Simulation summary

We ran r2SCAN on L12 NbRu3 (Pm-3m) and found that its unit-cell volume (4 atoms) is 58.04 Å³ and its volume per atom is 14.51 Å³.
We ran r2SCAN on potassium ozonide (KO3) (Imm2) and found that its volume of the conventional unit cell (8 atoms) is 148.3 Å³.
We ran r2SCAN on Mg6Pd8BiAs (P2/m) and found that its cell volume (Z = 1) is 261.3 Å³.
When Sr2ZnAsPO8 (R3m) is calculated with r2SCAN, the unit cell volume (hexagonal axes, 39 atoms) is 490.8 Å³.
When (N2S3)(AsF6)2 (P1) is calculated with r2SCAN+D4, the volume of the conventional unit cell is 272.3 Å³ and the number of atoms in the cell is 19.
When AuI2Cl (Cm) is calculated with r2SCAN+rVV10, the unit-cell volume (Z = 2) is 260.0 Å³.
We ran r2SCAN on Na3IrH6 (Pnma) and found that its volume of the unit cell is 460.8 Å³ and its number of formula units Z is 4.
We ran r2SCAN on MgZnCd2Te4 (Cm) and found that its volume of the unit cell (16 atoms) is 529.7 Å³.
When FeCoPtNi (Pmmm) is calculated with PET-OMat-S (machine-learned potential), the volume of the conventional unit cell (Z = 1) is 49.57 Å³ and the volume per atom is 12.39 Å³.
When BaCa2PbO (P4/mmm) is calculated with PBEsol, the unit cell volume (5 atoms) is 130.2 Å³.
When Sn (P43212) is calculated with MACE-MPA-0 (machine-learned potential), the volume of the unit cell (12 atoms) is 381.4 Å³.
When CaMg2S3 (C2/m) is calculated with PBEsol, the unit cell volume is 456.7 Å³, the number of formula units Z is 4 and the volume per atom is 19.03 Å³.
We ran PBE on PbRuO3 (Pm-3m) and found that its unit cell volume is 63.25 Å³ and its number of formula units Z is 1.
We ran r2SCAN on SrAs2O6 (P63/mcm) and found that its unit-cell volume is 224.3 Å³ and its number of formula units Z is 2.
When Fe2PtNi (Pmmm) is calculated with PBEsol, the volume of the conventional unit cell (4 atoms) is 48.59 Å³.
We ran GFN1-xTB (tight binding) on W3MoS2Se6 (P3m1) and found that its conventional cell volume is 221.6 Å³ and its number of formula units Z is 1.